Q: What does PET-OMat, harmonic, on a structure that the potential relaxed and DFT didn't give for MnScThO5 (Pc)?
A: The upper-to-lower edge frequency ratio of the lowest phonon band gap (machine-learning potential, 1 if no gap) is 1, the zero-point energy from a machine-learned potential is 60.0 meV per atom and the harmonic lattice entropy at 298 K from ML force field phonons is 161.6 J/(mol K).

Q: What does PET-MAD, harmonic, on a structure that the potential relaxed and DFT didn't give for Y2NiBi4 (P-4m2)?
A: The upper-to-lower edge frequency ratio of the lowest phonon band gap (machine-learning potential, 1 if no gap) is 1.05, the zero-point energy from a machine-learned potential is 17.4 meV per atom and the harmonic lattice entropy at 298 K from ML force field phonons is 335.3 J/(mol K).

Q: What does PET-MAD, harmonic, on a structure that the potential relaxed and DFT didn't give for Ca4HfAs4 (P212121)?
A: The upper-to-lower edge frequency ratio of the lowest phonon band gap (machine-learning potential, 1 if no gap) is 1, the zero-point energy from a machine-learned potential is 27.8 meV per atom and the harmonic lattice entropy at 298 K from ML force field phonons is 326.7 J/(mol K).

Q: What does a learned potential, harmonic, on a structure that the potential relaxed and DFT didn't give for Ba3BiO (Pm-3m)?
A: The upper-to-lower edge frequency ratio of the lowest phonon band gap (machine-learning potential, 1 if no gap) is 1.34, the zero-point energy from a machine-learned potential is 19.9 meV per atom and the harmonic lattice entropy at 298 K from ML force field phonons is 236.0 J/(mol K).

Task: estimate the PET-OMat, harmonic, on a structure that the potential relaxed and DFT didn't result for Zr3Ti2Mn3 (P6/mmm).
Answer: upper-to-lower edge frequency ratio of the lowest phonon band gap (machine-learning potential, 1 if no gap) 1, zero-point energy from a machine-learned potential 32.8 meV per atom and harmonic lattice entropy at 298 K from ML force field phonons 251.2 J/(mol K)

Q: What does PET-MAD, harmonic, on a structure that the potential relaxed and DFT didn't give for Zr2PtSb4 (P21/m)?
A: The upper-to-lower edge frequency ratio of the lowest phonon band gap (machine-learning potential, 1 if no gap) is 1, the zero-point energy from a machine-learned potential is 23.7 meV per atom and the harmonic lattice entropy at 298 K from ML force field phonons is 276.5 J/(mol K).

Q: What does a learned potential, harmonic, on a structure that the potential relaxed and DFT didn't give for Sc3TiB8 (P6/mmm) (element: Ti)?
A: The upper-to-lower edge frequency ratio of the lowest phonon band gap (machine-learning potential, 1 if no gap) is 1, the zero-point energy from a machine-learned potential is 94.9 meV per atom, the harmonic lattice entropy at 298 K from ML force field phonons is 125 J/(mol K), the average vibrational frequency of Ti from a machine-learning potential is 276 1/cm and the √⟨u²⟩ per Cartesian direction for Ti at T = 298 K (machine-learned force field) is 0.051 Å.

Task: estimate the PET-MAD, harmonic, on a structure that the potential relaxed and DFT didn't result for Zn4HfN4 (Cmcm).
Answer: upper-to-lower edge frequency ratio of the lowest phonon band gap (machine-learning potential, 1 if no gap) 1.23, zero-point energy from a machine-learned potential 58.2 meV per atom and harmonic lattice entropy at 298 K from ML force field phonons 207.9 J/(mol K)